{"formula": "Ti4Fe5Al", "sg": "P4/mmm", "case": "(110) surface, 4.1 Å film", "xc": "PBEsol+DMFT", "electronic specific-heat coefficient γ [mJ/(mol K²)]": 100.6}
{"formula": "AlCo₃", "sg": "Fm-3m", "xc": "PBEsol+DMFT", "electronic specific-heat coefficient γ [mJ/(mol K²)]": 101.92}
{"formula": "NiCu₃Ti₁₂", "sg": "I4/mmm", "xc": "PBEsol+DMFT", "electronic specific-heat coefficient γ [mJ/(mol K²)]": 36.24}
{"formula": "RhFe₂Cr", "sg": "I4/mmm", "xc": "PBEsol+DMFT", "electronic specific-heat coefficient γ [mJ/(mol K²)]": 25.276}
{"formula": "ordered Ta₀.₅Nb₀.₅W", "sg": "Pmmm", "case": "-1.5% biaxial strain in the (001) plane", "xc": "PBEsol+DMFT", "electronic specific-heat coefficient γ [mJ/(mol K²)]": 3.142}
{"formula": "RuZr₄Si₄", "sg": "C2/m", "case": "+3.6% shear strain between [010] and [001]", "xc": "PBEsol+DMFT", "electronic specific-heat coefficient γ [mJ/(mol K²)]": 10.287}
{"formula": "(100)-oriented MoNbO₄ surface", "sg": "I-4m2", "case": "6.0 Å film", "xc": "PBEsol+DMFT", "electronic specific-heat coefficient γ [mJ/(mol K²)]": 16.026}
{"formula": "Ni₂Pd", "sg": "P-3m1", "xc": "PBEsol+DMFT", "electronic specific-heat coefficient γ [mJ/(mol K²)]": 74.40}
{"formula": "VNiO₄", "sg": "Imma", "case": "+1.2% biaxial strain in the (001) plane", "xc": "PBEsol+DMFT", "electronic specific-heat coefficient γ [mJ/(mol K²)]": 26.070}
{"formula": "(110)-oriented CsCl-type RhSm surface", "case": "4.8 Å film", "xc": "PBEsol+DMFT", "electronic specific-heat coefficient γ [mJ/(mol K²)]": 2.742}
{"formula": "Zn₃RuLa₂", "sg": "R-3m", "xc": "PBEsol+DMFT", "electronic specific-heat coefficient γ [mJ/(mol K²)]": 10.944}
{"formula": "PtV₃N", "sg": "Pm-3m", "xc": "PBEsol+DMFT", "electronic specific-heat coefficient γ [mJ/(mol K²)]": 17.270}
{"formula": "Fe₂C", "sg": "I4/mcm", "case": "on the lattice of Fe2B", "xc": "PBEsol+DMFT", "electronic specific-heat coefficient γ [mJ/(mol K²)]": 35.61}
{"formula": "PbNi₃", "sg": "Pm-3m", "xc": "PBEsol+DMFT", "electronic specific-heat coefficient γ [mJ/(mol K²)]": 9.480}
{"formula": "Ru₂MoHf₃", "sg": "P4/mmm", "xc": "PBEsol+DMFT", "electronic specific-heat coefficient γ [mJ/(mol K²)]": 10.374}
{"formula": "NbHf₂Se₂Te₄", "sg": "P3m1", "case": "+0.5% uniaxial strain along [11-20]", "xc": "PBEsol+DMFT", "electronic specific-heat coefficient γ [mJ/(mol K²)]": 11.034}
{"formula": "NbHfSTe3", "sg": "P3m1", "xc": "PBEsol+DMFT", "electronic specific-heat coefficient γ [mJ/(mol K²)]": 15.582}
{"formula": "Al₂GaTi", "sg": "I4/mmm", "xc": "PBEsol+DMFT", "electronic specific-heat coefficient γ [mJ/(mol K²)]": 4.040}
{"formula": "CoNiAs", "sg": "F-43m", "xc": "PBEsol+DMFT", "electronic specific-heat coefficient γ [mJ/(mol K²)]": 8.235}
{"formula": "CuCo₄Ta", "sg": "F-43m", "case": "+4.5% biaxial strain in the (001) plane", "xc": "PBEsol+DMFT", "electronic specific-heat coefficient γ [mJ/(mol K²)]": 39.048}
{"formula": "Ni₇Pt", "sg": "P-6m2", "xc": "PBEsol+DMFT", "electronic specific-heat coefficient γ [mJ/(mol K²)]": 137.92}
{"formula": "Co₄AlTi₃", "sg": "Im-3m", "xc": "PBEsol+DMFT", "electronic specific-heat coefficient γ [mJ/(mol K²)]": 44.304}
{"formula": "Cr2Ir2CoNi", "sg": "P-1", "case": "2 + 2 superlattice", "xc": "PBEsol+DMFT", "electronic specific-heat coefficient γ [mJ/(mol K²)]": 15.624}
{"formula": "VW", "sg": "Pm-3m", "xc": "PBEsol+DMFT", "electronic specific-heat coefficient γ [mJ/(mol K²)]": 4.642}